Computed values

[r2SCAN] SrGa (Cmcm, No. 63): optical absorption per unit volume of a small spherical particle in water between 400 and 700 nm = 23 μm²/μm³, optical absorption per unit volume of a small spherical particle in water between 700 and 1350 nm = 8.1 μm²/μm³
[r2SCAN] Sr2(CN2)Cl2 (C2/m, No. 12) (remark: without LO-TO splitting): highest optical phonon frequency at Γ = 2038 cm^-1
[r2SCAN] MnCo2Ga8 (Cmmm, No. 65) (remark: the magnetic order is undecided): net spin moment = 0.0 Bohr magnetons per atom
[r2SCAN] MgMnAu4Al2 (R-3m, No. 166): enthalpy of formation = -0.4 eV atom⁻¹
[r2SCAN] Fe2Ni3Ir (P21/m, No. 11): DOS at the Fermi level = 0.48 per eV per atom
[r2SCAN shifted to the HSE06 gap] Cu2Al2TeSe3 (C2, No. 5): computed blueshift of the absorption onset from the bandgap = 0.14 eV, photon energy at which the direct absorption coefficient reaches 10 μm⁻¹ = 3.31 eV, α_dir(589 nm) = 0.22 per μm, ideal solar cell efficiency η (thickness L = 0.5 μm, direct absorption) = 17.0 %
[HISS+SOC] LuCuSn2 (P4/nmm): computed band gap = 0.0 eV
[r2SCAN] NaNbSeS (P63mc, No. 186), at a temperature of 600 K: 50% thermal conductivity accumulation frequency at 100 nm grain size = 100 cm^-1, 90% thermal conductivity accumulation frequency at 100 nm grain size = 156 cm^-1
[revTPSS] pyrite-type cobalt diselenide: enthalpy of formation = -0.3 eV atom⁻¹; vs observed: formation enthalpy = -92.5 kJ/mol (298.15 K, from cell measurements at 343 to 431 K, electrochemical cell)
[r2SCAN] sulfur substituted for arsenic at the interface of In0.25Ga0.75As grown on GaAs(001), incorporated dose: 1.56x10^14 at/cm2: energy difference ΔE (As site in the bulk-like region of GaAs minus main interfacial site) = 0.15 eV, energy change on moving the impurity from the main interface site to the arsenic site in the eighth atomic layer of GaAs = 0.14 eV, energy with respect to the main interfacial site when substituting for arsenic in the fourth atomic layer of GaAs = 0.13 eV, E_rel (As site, GaAs atomic layer 2, main interface site = 0) = 0.12 eV, ΔE vs. main interface site (As site, In0.25Ga0.75As atomic layer 1) = 0.00 eV, energy difference ΔE (As site in the bulk-like region of In0.25Ga0.75As minus main interfacial site) = -0.05 eV
[r2SCAN] YMg9Pd2 (I41/amd, No. 141): resistivity–mean free path product along the worst axis = 17.5 ×10⁻¹⁶ Ω m²
[r2SCAN] La2IrPtIn4 (Amm2, No. 38): bare Drude plasma energy = 3.39 eV, lowest of the three principal unscreened plasma energies = 3.32 eV, lowest plasmon excitation energy = 12.55 eV, solar absorptance αs (opaque) = 45 %, daylight transmittance of a 10 nm film = 23 %, width of the hyperbolic region = 0.00 eV